According to r2SCAN, Zn2NiHf (space group Cmcm, #63) has an unscreened free-electron (Drude) plasma energy of 4.39 eV, a smallest eigenvalue of the unscreened plasma frequency tensor of 4.19 eV, a lowest bulk plasmon energy of 15.48 eV, a quasi-static Q_LSPR (−ε1/ε2) at 633 nm of 0.05, a solar absorptance of an opaque sample of 40 % and a luminous transmittance of a 10 nm thick film of 22 %. At the r2SCAN level, Hf6Ge2B (space group P-62m, #189) shows an unscreened free-electron (Drude) plasma energy of 3.21 eV, a smallest eigenvalue of the unscreened plasma frequency tensor of 2.18 eV, a lowest bulk plasmon energy of 18.55 eV, a solar absorptance of an opaque sample of 47 %, a luminous transmittance of a 10 nm thick film of 19 % and a hyperbolic bandwidth of 0.00 eV. At the r2SCAN+rVV10 level, Bi3Pd2Ba3 (space group Cmcm, #63) shows an unscreened free-electron (Drude) plasma energy of 2.32 eV, a smallest eigenvalue of the unscreened plasma frequency tensor of 2.05 eV, a lowest bulk plasmon energy of 10.88 eV, a solar absorptance of an opaque sample of 59 %, a luminous transmittance of a 10 nm thick film of 39 % and a hyperbolic bandwidth of 0.00 eV. According to r2SCAN, La2ZnIn (space group P4/mmm) has an unscreened free-electron (Drude) plasma energy of 3.39 eV, a smallest eigenvalue of the unscreened plasma frequency tensor of 3.29 eV, a lowest bulk plasmon energy of 11.59 eV, a quasi-static Q_LSPR (−ε1/ε2) at 633 nm of 0.03, a solar absorptance of an opaque sample of 40 % and a luminous transmittance of a 10 nm thick film of 19 %. At the r2SCAN+rVV10 level, Sn2PO4 (space group C2, #5) shows an unscreened free-electron (Drude) plasma energy of 3.91 eV, a smallest eigenvalue of the unscreened plasma frequency tensor of 0.35 eV, a lowest bulk plasmon energy of 4.04 eV, an interband transition threshold of 5.12 eV, an above-plasmon transparency window width of 1.08 eV and a quasi-static Q_LSPR (−ε1/ε2) at 633 nm of 0.16. According to r2SCAN, SnMg2S (space group R-3m, #166) has an unscreened free-electron (Drude) plasma energy of 5.60 eV, a smallest eigenvalue of the unscreened plasma frequency tensor of 0.43 eV, a lowest bulk plasmon energy of 15.58 eV, an interband transition threshold of 1.30 eV, a quasi-static Q_LSPR (−ε1/ε2) at 633 nm of 0.24 and a solar absorptance of an opaque sample of 45 %. At the r2SCAN level, Ag3Y (space group Pmmn, #59) shows an unscreened free-electron (Drude) plasma energy of 4.53 eV, a smallest eigenvalue of the unscreened plasma frequency tensor of 3.81 eV, a lowest bulk plasmon energy of 10.17 eV, a quasi-static Q_LSPR (−ε1/ε2) at 633 nm of 0.47, a solar absorptance of an opaque sample of 36 % and a luminous transmittance of a 10 nm thick film of 37 %. According to r2SCAN, Bi2Ir2Zr5 (space group Cmce, #64) has an unscreened free-electron (Drude) plasma energy of 2.31 eV, a smallest eigenvalue of the unscreened plasma frequency tensor of 1.86 eV, a lowest bulk plasmon energy of 16.08 eV, a solar absorptance of an opaque sample of 48 %, a luminous transmittance of a 10 nm thick film of 26 % and a hyperbolic bandwidth of 0.00 eV. At the r2SCAN level, ZnSc3O (space group Cmcm, #63) shows an unscreened free-electron (Drude) plasma energy of 2.42 eV, a smallest eigenvalue of the unscreened plasma frequency tensor of 1.00 eV, a lowest bulk plasmon energy of 7.89 eV, a quasi-static Q_LSPR (−ε1/ε2) at 633 nm of 0.07, a solar absorptance of an opaque sample of 48 % and a luminous transmittance of a 10 nm thick film of 36 %. According to r2SCAN, RuTaZr2 (space group Imm2, #44) has an unscreened free-electron (Drude) plasma energy of 4.52 eV, a smallest eigenvalue of the unscreened plasma frequency tensor of 3.30 eV, a lowest bulk plasmon energy of 13.74 eV, a quasi-static Q_LSPR (−ε1/ε2) at 633 nm of 0.01, a solar absorptance of an opaque sample of 38 % and a luminous transmittance of a 10 nm thick film of 15 %. According to r2SCAN, Sr2BaGe4 (space group Immm, #71) has an unscreened free-electron (Drude) plasma energy of 3.34 eV, a smallest eigenvalue of the unscreened plasma frequency tensor of 1.97 eV, a lowest bulk plasmon energy of 11.88 eV, a solar absorptance of an opaque sample of 57 %, a luminous transmittance of a 10 nm thick film of 37 % and a hyperbolic bandwidth of 0.00 eV. According to r2SCAN, InSc4SbN2 (space group P-6m2, #187) has an unscreened free-electron (Drude) plasma energy of 3.88 eV, a smallest eigenvalue of the unscreened plasma frequency tensor of 1.90 eV, a lowest bulk plasmon energy of 13.55 eV, a quasi-static Q_LSPR (−ε1/ε2) at 633 nm of 0.60 and a solar absorptance of an opaque sample of 42 %. At the r2SCAN level, Pt2Mg (space group C2/m, #12) shows an unscreened free-electron (Drude) plasma energy of 4.79 eV, a smallest eigenvalue of the unscreened plasma frequency tensor of 3.93 eV, a quasi-static Q_LSPR (−ε1/ε2) at 633 nm of 0.28, a solar absorptance of an opaque sample of 35 %, a luminous transmittance of a 10 nm thick film of 24 % and a hyperbolic bandwidth of 0.00 eV. At the r2SCAN level, Mg7Au2 (space group P-3m1) shows an unscreened free-electron (Drude) plasma energy of 6.52 eV, a smallest eigenvalue of the unscreened plasma frequency tensor of 6.10 eV, a lowest bulk plasmon energy of 10.21 eV, a quasi-static Q_LSPR (−ε1/ε2) at 633 nm of 1.5, a solar absorptance of an opaque sample of 18 % and a luminous transmittance of a 10 nm thick film of 23 %. At the r2SCAN level, La2NiPtP2 (space group P-6m2) shows an unscreened free-electron (Drude) plasma energy of 2.83 eV, a smallest eigenvalue of the unscreened plasma frequency tensor of 1.67 eV, a lowest bulk plasmon energy of 14.24 eV, a solar absorptance of an opaque sample of 55 %, a luminous transmittance of a 10 nm thick film of 33 % and a hyperbolic bandwidth of 0.00 eV. At the r2SCAN level, Cu3Mg2Sc3 (space group Immm, #71) shows an unscreened free-electron (Drude) plasma energy of 4.55 eV, a smallest eigenvalue of the unscreened plasma frequency tensor of 4.29 eV, a lowest bulk plasmon energy of 12.53 eV, a quasi-static Q_LSPR (−ε1/ε2) at 633 nm of 0.62, a solar absorptance of an opaque sample of 38 % and a luminous transmittance of a 10 nm thick film of 39 %. According to r2SCAN, ordered Ba0.25Sr0.75Au (space group Im-3m, #229) has an unscreened free-electron (Drude) plasma energy of 5.27 eV, a lowest bulk plasmon energy of 9.60 eV, a quasi-static Q_LSPR (−ε1/ε2) at 633 nm of 0.54, a solar absorptance of an opaque sample of 40 %, a luminous transmittance of a 10 nm thick film of 62 % and a ⟨ε2^inter⟩ (800–2500 nm) of 10. At the r2SCAN+rVV10 level, Y4GeSb2Te (space group P2/m, #10) shows an unscreened free-electron (Drude) plasma energy of 2.02 eV, a smallest eigenvalue of the unscreened plasma frequency tensor of 1.90 eV, a lowest bulk plasmon energy of 15.25 eV, a solar absorptance of an opaque sample of 61 %, a luminous transmittance of a 10 nm thick film of 37 % and a hyperbolic bandwidth of 0.00 eV. At the r2SCAN level, SnIr3Mg2 (space group Cmmm, #65) shows an unscreened free-electron (Drude) plasma energy of 5.71 eV, a smallest eigenvalue of the unscreened plasma frequency tensor of 5.55 eV, a lowest bulk plasmon energy of 18.37 eV, a quasi-static Q_LSPR (−ε1/ε2) at 633 nm of 0.02, a solar absorptance of an opaque sample of 42 % and a luminous transmittance of a 10 nm thick film of 28 %. At the r2SCAN level, IrZrSi2 (space group Cmcm, #63) shows an unscreened free-electron (Drude) plasma energy of 4.23 eV, a smallest eigenvalue of the unscreened plasma frequency tensor of 2.98 eV, a lowest bulk plasmon energy of 20.00 eV, a solar absorptance of an opaque sample of 42 %, a luminous transmittance of a 10 nm thick film of 28 % and a hyperbolic bandwidth of 0.00 eV. At the r2SCAN+rVV10 level, ordered Sr4As0.5P2.5 (space group I-4, #82) shows an unscreened free-electron (Drude) plasma energy of 1.65 eV, a lowest bulk plasmon energy of 1.38 eV, an above-plasmon transparency window width of 0.00 eV, a solar absorptance of an opaque sample of 72 %, a luminous transmittance of a 10 nm thick film of 88 % and a hyperbolic bandwidth of 0.00 eV. According to r2SCAN+rVV10, SrAg3Bi2 (space group C2/m) has an unscreened free-electron (Drude) plasma energy of 2.78 eV, a smallest eigenvalue of the unscreened plasma frequency tensor of 1.81 eV, a lowest bulk plasmon energy of 10.64 eV, a solar absorptance of an opaque sample of 49 %, a luminous transmittance of a 10 nm thick film of 22 % and a hyperbolic bandwidth of 0.00 eV. According to r2SCAN, MgGd (space group P4/mmm, #123) has an unscreened free-electron (Drude) plasma energy of 2.49 eV, a smallest eigenvalue of the unscreened plasma frequency tensor of 2.44 eV, a solar absorptance of an opaque sample of 49 %, a luminous transmittance of a 10 nm thick film of 33 % and a ⟨ε2^inter⟩ (800–2500 nm) of 24. According to r2SCAN+rVV10, NiTeSe (space group P3m1, #156) has an unscreened free-electron (Drude) plasma energy of 4.55 eV, a smallest eigenvalue of the unscreened plasma frequency tensor of 4.43 eV, a lowest bulk plasmon energy of 19.47 eV, a quasi-static Q_LSPR (−ε1/ε2) at 633 nm of 0.43, a solar absorptance of an opaque sample of 35 % and a luminous transmittance of a 10 nm thick film of 22 %. At the r2SCAN level, Sc4Ge2O (space group I4/mmm, #139) shows an unscreened free-electron (Drude) plasma energy of 2.59 eV, a smallest eigenvalue of the unscreened plasma frequency tensor of 2.28 eV, a lowest bulk plasmon energy of 9.37 eV, a solar absorptance of an opaque sample of 55 %, a luminous transmittance of a 10 nm thick film of 29 % and a hyperbolic bandwidth of 0.00 eV. At the r2SCAN level, Pd6BaSi4 (space group P-6m2, #187) shows an unscreened free-electron (Drude) plasma energy of 3.87 eV, a smallest eigenvalue of the unscreened plasma frequency tensor of 3.02 eV, a lowest bulk plasmon energy of 15.89 eV, a quasi-static Q_LSPR (−ε1/ε2) at 633 nm of 0.26, a solar absorptance of an opaque sample of 40 % and a luminous transmittance of a 10 nm thick film of 38 %. At the r2SCAN level, Sr4Ag3In (space group Pmm2) shows an unscreened free-electron (Drude) plasma energy of 3.09 eV, a smallest eigenvalue of the unscreened plasma frequency tensor of 2.47 eV, a lowest bulk plasmon energy of 8.81 eV, a quasi-static Q_LSPR (−ε1/ε2) at 633 nm of 0.84, a solar absorptance of an opaque sample of 35 % and a luminous transmittance of a 10 nm thick film of 47 %. According to r2SCAN, ZnCu8Ni2 (space group C2/m, #12) has an unscreened free-electron (Drude) plasma energy of 6.77 eV, a smallest eigenvalue of the unscreened plasma frequency tensor of 6.43 eV, a lowest bulk plasmon energy of 10.67 eV, a quasi-static Q_LSPR (−ε1/ε2) at 633 nm of 0.65, a solar absorptance of an opaque sample of 29 % and a luminous transmittance of a 10 nm thick film of 27 %. At the r2SCAN level, SnPt4Mg5 (space group P4/mmm, #123) shows an unscreened free-electron (Drude) plasma energy of 6.48 eV, a smallest eigenvalue of the unscreened plasma frequency tensor of 5.70 eV, a lowest bulk plasmon energy of 14.49 eV, a quasi-static Q_LSPR (−ε1/ε2) at 633 nm of 0.91, a solar absorptance of an opaque sample of 26 % and a luminous transmittance of a 10 nm thick film of 24 %. At the r2SCAN level, CoAuGe2 (space group R-3m) shows an unscreened free-electron (Drude) plasma energy of 3.66 eV, a smallest eigenvalue of the unscreened plasma frequency tensor of 1.16 eV, a lowest bulk plasmon energy of 13.07 eV, a solar absorptance of an opaque sample of 44 %, a luminous transmittance of a 10 nm thick film of 18 % and a hyperbolic bandwidth of 0.00 eV. According to r2SCAN, Sn2AuPd3 (space group Pmc21, #26) has an unscreened free-electron (Drude) plasma energy of 5.44 eV, a smallest eigenvalue of the unscreened plasma frequency tensor of 4.78 eV, a lowest bulk plasmon energy of 11.66 eV, a quasi-static Q_LSPR (−ε1/ε2) at 633 nm of 0.47, a solar absorptance of an opaque sample of 36 % and a luminous transmittance of a 10 nm thick film of 33 %. According to r2SCAN, Sn4Pt3PdLa2 (space group P-4m2, #115) has an unscreened free-electron (Drude) plasma energy of 4.28 eV, a smallest eigenvalue of the unscreened plasma frequency tensor of 2.87 eV, a lowest bulk plasmon energy of 12.49 eV, a quasi-static Q_LSPR (−ε1/ε2) at 633 nm of 0.13, a solar absorptance of an opaque sample of 43 % and a luminous transmittance of a 10 nm thick film of 35 %.